Ca₂Al₃ intermetallic in Immm by r2SCAN => volume of the unit cell 245.1 Å³, number of formula units Z 2
Na₄FeI₆F in F4̄3m by r2SCAN+U+rVV10 => volume of the unit cell (48 atoms) 1912 Å³
zinc-blende InSb by SCAN => volume of the unit cell (8 atoms) 278.0 Å³
Ni₄MnO₅ (nickel manganese oxide) in R3̄m by r2SCAN+U => volume of the unit cell (hexagonal axes) 284.1 Å³, number of atoms in the cell 30
Y₆BSe₃S₂ in C2/m by r2SCAN => volume of the unit cell 538.1 Å³, number of formula units Z 2
Li₃VO₄ (lithium vanadium oxide) in P4̄3m by r2SCAN+U => volume of the unit cell (8 atoms) 83.60 Å³
AlIn₅Ga₂Te₃Se₅ in Pm by LDA => volume of the unit cell 463.1 Å³, number of atoms in the cell 16, volume per atom 28.95 Å³
CdZnSn₂O₆ (cadmium zinc tin oxide) in R3 by PBE => volume of the unit cell (hexagonal axes) 382.1 Å³, number of formula units Z 3
TaNb₂WC₄ (tantalum niobium tungsten carbide) in R3m by PET-OMAD-S (machine-learned potential) => volume of the unit cell (hexagonal axes) 259.6 Å³, number of atoms in the cell 24, volume per atom 10.82 Å³
Y3ScO6 in R3 by r2SCAN => volume of the unit cell (hexagonal axes) 412.4 Å³, number of formula units Z 3
La₂Cu₂Hg intermetallic in Cmmm by r2SCAN => volume of the unit cell 239.6 Å³, number of formula units Z 2
PdAuHg in P4mm by r2SCAN => volume of the unit cell 105.5 Å³, number of atoms in the cell 6
In₂AlGaN₄ (indium aluminum gallium nitride) in Pm by PBE => volume of the unit cell 216.4 Å³, number of formula units Z 2
MgBeGeB₅ in Cmce by r2SCAN => volume of the unit cell 636.8 Å³, number of atoms in the cell 64, volume per atom 9.950 Å³
CuAlSeS in P4̄ by PET-MAD-S 1.6 (machine-learned potential) => volume of the unit cell (16 atoms) 318.7 Å³, volume per atom 19.92 Å³
Ga₃P₂As in P3m1 by PET-OMat-S (machine-learned potential) => volume of the unit cell 130.9 Å³, number of formula units Z 1
Y₂Sc₃Al₃N₈ (yttrium scandium aluminum nitride) in Pmm2 by r2SCAN => volume of the unit cell 179.1 Å³, number of formula units Z 1
InAlO3 in Pnma by r2SCAN => volume of the unit cell 195.8 Å³, number of formula units Z 4
Eu₅Cr₂O₁₂ (europium chromium oxide) in C2/m by r2SCAN => volume of the unit cell (Z = 2) 506.2 Å³
SnGe5 in Cm by r2SCAN (remark: doubtful: the cell may not be fully relaxed) => volume of the unit cell (Z = 4) 594.8 Å³
Ti₄SSe₆Te in Pm by PBE+D3(BJ) => volume of the unit cell (12 atoms) 256.8 Å³
PbHgMoO₅ (lead mercury molybdenum oxide) in P1̄ by r2SCAN => volume of the unit cell (Z = 2) 247.4 Å³, volume per atom 15.46 Å³
NbMoS₃Se in P3m1 by LDA => volume of the unit cell (6 atoms) 109.3 Å³
MgScAl₆ intermetallic in P4/mmm by rev-vdW-DF2 => volume of the unit cell (8 atoms) 139.3 Å³